Simulation summary

| compound | space group | case | observed | theory | theoretical band gap [eV] |
|---|---|---|---|---|---|
| Li3FeCuH6 | R-3m | - | - | r²SCAN | 1.51 |
| Ca3B2N4 | C2/m | - | - | HSE | 3.91 |
| CrPo2 | Pnnm | - | - | HSE | 0.00 |
| Ba3Mg2As4 | C2/m | - | - | SOGGA11-X | 1.74 |
| Ga2AlP2As | P3m1 | biaxially strained by +3.6% in the (0001) plane, cell otherwise fixed | - | DSH | 1.76 |
| CsAuF3 | C2/m | - | - | HSE | 2.08 |
| ordered MgSnSb1.875As0.125 | C2 | - | - | HSEsol | 1.02 |
| Li31MnO8SeCl15 | P4mm | - | - | HSE | 4.33 |
| PdPS | Pbcn | - | band gap = 1.4 eV (single crystal, 300 to 450 K, thermal gap, twice the activation energy, resistivity vs temperature) | r²SCAN+rVV10 | 1.03 |
| Rb2F13 | P-1 | - | - | HSE | 3.95 |
| Sc3PtIn2 | P4/mmm | - | - | r²SCAN | 0.00 |
| C6H3KN2O4 | Cc | - | - | HSE | 3.87 |
| Sr2LaCo3O8 | Pbcm | - | - | r²SCAN+U | 0.00 |
| NaAg2ThCl8 | P2/m | - | - | HSE | 0.31 |
| Rb6VCl8 | Fm-3m | - | - | HSE | 3.54 |
| YbIr | Pm-3m | - | - | r²SCAN | 0.00 |
| RbSbTe2(11-20) surface | R3m | 8.9 Å slab | - | HSE | 1.77 |
| MoRe8 | I4/mmm | - | - | HSE | 0.00 |
| MgH4O2BrCl | Cm | - | - | HSE | 5.63 |
| In2PTe | P-3m1 | - | - | r²SCAN+rVV10 | 0.90 |
| ScNb6Cl18 | R-3 | - | - | HSE | 0.63 |
| Y2PtAl | P2_1/m | - | - | r²SCAN | 0.00 |
| La6TeO12 | R-3 | - | - | r²SCAN | 3.57 |
| ZrMnO4 | P21/c | at 6 GPa | - | WC | 0.79 |
| CoMnS4 | P2_1/c | - | - | HSE | 0.36 |
| BaAlV2O8 | P-3m1 | - | - | HSE | 0.00 |
| ZrSi2Ge | I4/mmm | lattice fixed to that of ZrGa2Ge | - | HSE | 0.00 |
| Cs4BaSr3Bi4 | I-42m | +1.6% biaxial strain in the (001) plane | - | HSE | 1.11 |
| spinel sodium tungstate | - | - | - | HSE | 6.68 |
| Te2O3F2 | P-1 | uniaxial strain ∥ [100]: +3.6% | - | rev-vdW-DF2 | 3.21 |
| AgMg2F5 | Cmmm | - | - | HSE | 4.82 |
| LiFeSnO4 | Imma | - | - | HSE | 3.03 |